DFT results

formula; space group; case; method; remark; result
AsS3Sr; P1, No. 1; -; r2SCAN+rVV10; -; bulk modulus K 26 GPa
Cs2NbS4V; P-6m2, No. 187; -; PBEsol+DMFT; -; calculated band gap 0.00 eV
NbNi12Zn3; P4/mmm, No. 123; -; r2SCAN meta-GGA; -; site-resolved magnetic moment (Nb) -0.06 μB
MoSe2(0001) with a CaS(100) overlayer; -; -; r2SCAN+rVV10; -; "W_sep 0.349 J/m^2; minimum atom–atom distance between film and substrate 3.58 Å; dipole potential step across the interface -0.0933 eV"
Co2O6Sr3; C2/c, No. 15; -; r2SCAN+U shifted to the HSE06 gap; -; "direct absorption onset at α = 1 μm⁻¹ 2.92 eV; calculated onset–gap separation (E_onset − E_gap) 0.16 eV; direct absorption onset at α = 10 μm⁻¹ 3.38 eV; α at 589 nm (direct transitions only) 0.00 per μm; ideal solar conversion efficiency of a 0.5 micron thick PV cell without phonon-assisted absorption 5.9 %"
SbOF3; Cmcm; -; HSE06 hybrid DFT; -; calculated band gap 3.63 eV
CsCd2Cl5; Cmcm; -; r2SCAN+rVV10; -; bulk modulus K 26 GPa
IrAuSn4; P4/mmm; -; r2SCAN meta-GGA; metallic, and in good metals electrons carry most of the heat; "electron thermal conductivity ke at 300 K (WF law) 36 W/(m K); B/G 3.76; longitudinal sound velocity 3.55 km s⁻¹; transverse acoustic velocity 1.57 km s⁻¹; average speed of sound 1.78 km s⁻¹; Debye characteristic temperature 186 K; theoretical minimum κL 0.46 W/(m K)"
Pd3S(110) with a TaIr3(110) overlayer; -; -; r2SCAN+rVV10; -; "W_sep 4.55 J/m^2; minimum atom–atom distance between film and substrate 2.37 Å; contact potential -0.917 eV"
zinc-blende GaN; F-43m, No. 216; +1.2% [110]/[001] shear strain; r2SCAN meta-GGA; -; "average nearest-neighbor distance 1.947 Å; minimum first-shell coordination distance d_min of Ga 1.947 Å; longest Ga–neighbour distance in the first coordination sphere 1.956 Å"
RaTl(010) surface; Cmcm, No. 63; -; r2SCAN meta-GGA; -; work function Φ 2.23 eV
Ba6ZrS8; Fm-3m; -; HSE06 hybrid DFT; -; calculated band gap 3.16 eV
Cd4TeSe2S; I-42m; -; r2SCAN+rVV10; -; calculated direct band gap 1.08 eV
B2S6Sr3; C2/c, No. 15; -; r2SCAN meta-GGA; -; "S rms displacement from equilibrium along a, ⟨u_a²⟩^(1/2), at 298 K 0.116 Å; rms displacement u_rms of S along [010] at T = 298 K 0.099 Å; S c-axis RMS displacement at 298 K 0.107 Å"
Sc4SeS5; C2/m; at 600 K; r2SCAN meta-GGA; -; "phonon frequency below which 50% of the heat is carried for a grain size of 100 nm 77 cm⁻¹; phonon frequency below which 90% of the heat is carried for a grain size of 100 nm 199 cm⁻¹"
CsCl-type AlRh; -; T = 600 K; r2SCAN meta-GGA; -; "100 × F_cubic/F_harmonic at classical thermal displacements 19; four-phonon percentage of the total scattering rate of heat-carrying phonons 10; percent of lattice heat conduction due to interband phonon tunneling 1"
Ag2Br4Pb; C2/m, No. 12; -; r2SCAN meta-GGA; without LO-TO splitting; top zone-centre optical mode 153 cm⁻¹
MoNi12Sn3; P4/mmm, No. 123; -; r2SCAN meta-GGA; -; "d(log moment)/d(log volume) 2.79; B 198 GPa"
YZr2Zn; P4mm; -; r2SCAN meta-GGA; -; "interband imaginary permittivity ε″ at 3 eV 14; interband imaginary permittivity ε″ at 5 eV 6.6"
CsNaTe; P4/nmm, No. 129; vacant Na site; r2SCAN+rVV10 with HSE06 band edges; further charges may be stable; luminescence band width at 300 K for capture of an electron by the defect with charge 0 0.33 eV
Cd2Cs2SSe2; C2/m, No. 12; (100) plane strained biaxially by +2%, remaining dimensions unchanged; RS-DDH; -; calculated band gap 2.85 eV
Ba2PdPt; P21/m; -; r2SCAN meta-GGA; -; "elastic stiffness constant C11 54.8 GPa; elastic stiffness constant C12 32.8 GPa; elastic stiffness constant C13 27.1 GPa; elastic stiffness constant C22 59.4 GPa; elastic stiffness constant C23 29.9 GPa; elastic stiffness constant C33 60.8 GPa"
Hf3Sb; I-4; -; r2SCAN meta-GGA; metallic, and in good metals electrons carry most of the heat; "B/G 2.16; longitudinal sound velocity 4.01 km s⁻¹; transverse acoustic velocity 2.14 km s⁻¹; average speed of sound 2.39 km s⁻¹; Debye characteristic temperature 254 K; theoretical minimum κL 0.58 W/(m K)"
Cu3S3TeV(11-20) surface; R3m, No. 160; terminated by Cu over S; r2SCAN meta-GGA; -; Δz of surface Cu (positive away from the slab center) -0.46 Å